At the HISS level, substitutional silicon on the arsenic site (SiAs) in AlGa7P6As2 in Cmm2, #35 (1 in 4) (remark: doubtful) shows a M_tot per cell of 1 μ_B.
According to PBEsol, neutral antisite indium on the antimony sublattice (InSb) (next to 1 Al and 3 Ga) in AlGa4In2Sb7 in Imm2, #44 (28-atom cell) (remark: doubtful) has a M_tot per cell of 0.221 μ_B and a maximum local spin moment of 0.029 μ_B.
At the r2SCAN+rVV10 level, a neutral Br vacancy in Cs2PoBr6 in Fm-3m (36-atom cell) shows a M_tot per cell of 1 μ_B and a maximum local spin moment of 0.357 μ_B.
According to r2SCAN, substitutional nickel on the iron site (NiFe) in L12-ordered PtFe3 (1 in 24) (remark: doubtful) has a M_tot per cell of 72.09 μ_B.
According to r2SCAN, a neutral missing nitrogen atom (VN) (site 3 of 8) in AlGa6InN8 in P3m1, #156 (48-atom cell) (remark: doubtful: the moment doesn't fit the electron count, so bands are partly filled on this k-mesh) has a M_tot per cell of 0.510 μ_B and a maximum local spin moment of 0.025 μ_B.
At the AM05 level, N substituting for S (site 2 of 3) in Pb6S5Se in P-3m1 (1 in 15) (remark: doubtful) shows a M_tot per cell of 0.007 μ_B and a maximum local spin moment of 0.001 μ_B.
According to PBEsol, N substituting for O (next to 1 Fe and 1 Ti) in SrBiFeTiO6 in R3 (1 in 24) (remark: not the ground state) has a M_tot per cell of 19 μ_B and a maximum local spin moment of 3.807 μ_B.
At the PBEsol level, neutral interstitial hydrogen (H_i) in Hf2MgO5 in Cmc21, #36 (32-atom cell) shows a M_tot per cell of 1 μ_B and a maximum local spin moment of 0.090 μ_B.
At the PBEsol level, substitutional arsenic on the oxygen site (AsO) (site 1 of 3) in brownmillerite-type Al2Ca2O5 (5% As) shows a M_tot per cell of 1 μ_B and a maximum local spin moment of 0.385 μ_B.
According to r2SCAN, substitutional chromium on the boron site (CrB) in w-BN (1 in 24) has a M_tot per cell of 3 μ_B and a maximum local spin moment of 2.729 μ_B.
At the r2SCAN level, substitutional nitrogen on the oxygen site (N_O) (site 2 of 2) in AlVSc2O6 in R3, #146 (16.7% N) shows a M_tot per cell of 1 μ_B and a maximum local spin moment of 0.816 μ_B.
At the PBEsol level, a neutral missing tantalum atom (VTa) in TaSr3LiO6 in R-3c, #167 (44-atom cell) shows a M_tot per cell of 5 μ_B and a maximum local spin moment of 0.517 μ_B.
At the LDA+U level, substitutional chromium on the scandium site (CrSc) in thortveitite (Sc2Si2O7) in C2/m, #12 (1 in 8) shows a M_tot per cell of 3 μ_B and a maximum local spin moment of 2.891 μ_B.
According to r2SCAN, neutral interstitial oxygen (O_i) in ZnCrSF5 in P1, #1 (32-atom cell) has a M_tot per cell of 12 μ_B and a maximum local spin moment of 2.541 μ_B.
At the AM05 level, Cd substituting for Au in Au3NbTe4 in P-43m (1 in 12) (remark: doubtful: the moment doesn't fit the electron count, so bands are partly filled on this k-mesh) shows a M_tot per cell of 0.748 μ_B and a maximum local spin moment of 0.274 μ_B.
According to GAM, substitutional copper on the calcium site (CuCa) in cubic pyrochlore Nb2Ca2O7 (1 in 8) has a M_tot per cell of 0.999 μ_B and a maximum local spin moment of 0.539 μ_B.
According to HSE06, substitutional tin on the bismuth site (SnBi) in BiAuNa2 in Cmcm, #63 (1 in 8) (remark: doubtful) has a M_tot per cell of 0.253 μ_B and a maximum local spin moment of 0.057 μ_B.
According to TM, substitutional copper on the silicon site (CuSi) in orthorhombic BeSiN2 in Pna21, #33 (1 in 8) has a M_tot per cell of 3 μ_B and a maximum local spin moment of 0.885 μ_B.
At the optB86b-vdW level, Ge substituting for In (site 1 of 2) in Y3Sc3In2N8 in Pm (1 in 4) (remark: doubtful: the moment doesn't fit the electron count, so bands are partly filled on this k-mesh) shows a M_tot per cell of 0.875 μ_B and a maximum local spin moment of 0.228 μ_B.
According to vdW-DF-cx, substitutional tin on the antimony site (SnSb) in ScSbO4 in I41md, #109 (1 in 4) (remark: doubtful) has a M_tot per cell of 0.496 μ_B and a maximum local spin moment of 0.118 μ_B.
At the PBEsol level, substitutional potassium on the cesium site (KCs) (18-fold site) in Fe2Cs6O5 in Cm, #8 (1 in 12) shows a M_tot per cell of 0.000 μ_B and a maximum local spin moment of 2.963 μ_B.
According to r2SCAN, substitutional tellurium on the copper site (TeCu) (site 2 of 2) in Cu3BaO4 in Cmmm, #65 (1 in 12) (remark: doubtful: the moment doesn't fit the electron count, so bands are partly filled on this k-mesh) has a M_tot per cell of 3.926 μ_B and a maximum local spin moment of 0.579 μ_B.
According to PBEsol, F substituting for O in SrRu2O6 in P-31m (1 in 18) has a M_tot per cell of 1.004 μ_B and a maximum local spin moment of 0.218 μ_B.
At the PBEsol level, substitutional tellurium on the aluminum site (TeAl) in chalcopyrite AlCuSe2 (1 in 8) (remark: doubtful) shows a M_tot per cell of 0.323 μ_B and a maximum local spin moment of 0.070 μ_B.